* Ca2CuP2O8 [P-1]: r2SCAN effective valence band density of states (300 K) 5.9e+20 cm⁻³, separation of the two highest valence bands in the VBM spin channel 0.68 eV, depth of the opposite-spin valence-band top below the VBM 0.43 eV
* NbHfSi [Pnma]: r2SCAN E_form -0.77 eV atom⁻¹
* AlTi4GeC2 [P-6m2]: r2SCAN reflection dip wavelength λ_dip 410 nm, dip reflectivity R_dip 43 %
* FePSe [P21/c]: r2SCAN electric field gradient Vzz at Fe -6.01 ×10²¹ V/m², Fe quadrupolar asymmetry parameter ηQ 0.32, electric field gradient Vzz at P 10.2 ×10²¹ V/m², P quadrupolar asymmetry parameter ηQ 0.26, electric field gradient Vzz at Se -13.1 ×10²¹ V/m², Se quadrupolar asymmetry parameter ηQ 0.33
* Mn2Pt9Al [P4/mmm]: r2SCAN bulk elastic modulus 233 GPa
* V3LiCs2F12 [R-3]: r²SCAN+U in-plane (ab) hole effective mass 28 mₑ
* C26H20B2Br2N4O4 [P-1]: r²SCAN+rVV10 Br NQCC (absolute value) 530 MHz, maximum bromine nuclear quadrupole resonance (NQR) frequency 265 MHz
* 4H-carborundum, hydrogen–nitrogen defect pair (H_i–N_i): HSE06 (remark: N_i can rearrange into a lower defect) pairing energy (energy cost of separating the pair) for p-type limit, EF = Ev 1.01 eV, pairing energy (energy cost of separating the pair) for EF = Ev + Eg/2 3.05 eV, pairing energy (energy cost of separating the pair) for n-type limit, EF = Ec 0.78 eV, pairing energy (energy cost of separating the pair) for neutral defects 3.81 eV
* Zn5Pd6Y [Cmmm]: r2SCAN Y 4d orbital occupancy per atom 2.3, Y 4d-band center vs. EF (occupied states) -3.23 eV, Pd 4d orbital occupancy per atom 9.5, Pd 4d-band center vs. EF (occupied states) -3.40 eV, Zn 3d orbital occupancy per atom 10, Zn 3d-band center vs. EF (occupied states) -7.53 eV
* NaK2Cl3 [P-3m1]: r²SCAN+rVV10 E_form -2.23 eV atom⁻¹
* NdAgP4O12 [P21/c]: r2SCAN (remark: 4f levels left out) computed minimum vertical gap between the valence and conduction bands 4.33 eV
* MgSe2O5 [Pbcn], V on Mg's site: r²SCAN with HSE06 band edges number of unpaired electrons in the +2 charge state 1, number of unpaired electrons in the +1 charge state 2, number of unpaired electrons in the 0 charge state 3, number of unpaired electrons in the -3 charge state 4
* Ag2ZnGa [Fmmm]: r2SCAN density of electronic states g(E) within roughly 0.4 eV on either side of the Fermi level 0.276 states/eV per atom, maximum zone-centre vibrational frequency of the computational cell 176.6 cm⁻¹
* cadmium(0001)/ruthenium monosilicide (110): r²SCAN+rVV10 separation work 1.52 J/m^2, interfacial work of adhesion (bounded above by 2γ of the metal) 0.92 J/m^2, Young's contact angle 0 °, vertical distance across the interface 2.61 Å
* Rb7DyFe6O34P8 [P-1]: r²SCAN+U separation of the two highest valence bands in the VBM spin channel 0.10 eV, depth of the opposite-spin valence-band top below the VBM 0.08 eV
* SnBaS2 [P21/c]: HSE06 computed VBM–CBM gap 2.38 eV [experimental value: band gap = 2.4 eV (monoclinic)]
* In2MnSe2S2 [C2], T/K = 300: r²SCAN+rVV10 phonon thermal conductivity 4.7 W/m·K, κL (isotopically pure) 4.8 W/m·K, polycrystalline lattice thermal conductivity (100 nm grain size) 2.6 W/m·K, lattice heat diffusivity 3.2 mm²/s, isochoric heat capacity Cv 1.48 MJ/(m³ K), heat-capacity-weighted anharmonic linewidth-to-frequency ratio in percent 1.4
* rubidium tribromide [P-1]: r2SCAN lowest ω_opt(Γ) (< 0 if imaginary) 20.55 cm⁻¹
* Sc3Cu2CsTe6 [C2/m], p-type conduction: HSE06+SOC highest power factor normalised by the relaxation time at 900 K with a Seebeck coefficient of magnitude no less than 100 microvolts per K 13 ×10¹⁰ W/(m K² s)
* PtRhYCa [P4mm]: r2SCAN resistivity × MFP, worst axis 46.5 ×10⁻¹⁶ Ω m²
* Sc2SbS [R-3m]: SevenNet-l3i5 (machine-learned potential) lowest ω_opt(Γ) (< 0 if imaginary) 102.9 cm⁻¹
* Nb9Ag8S17F [P63mc]: r²SCAN+rVV10 crystal density 5.60 g/cm^3, E_compound − E_competing phases 30 meV atom⁻¹, cohesive energy of the solid 4.99 eV atom⁻¹
* TlMg2 [P-62m]: r2SCAN abs. cross section per particle volume (small sphere in water, 400–700 nm) 7.4 μm²/μm³, abs. cross section per particle volume (small sphere in water, 700–1350 nm) 2.4 μm²/μm³
* Cu2CdSnSe3S [Cm]: HSE06 computed VBM–CBM gap 0.74 eV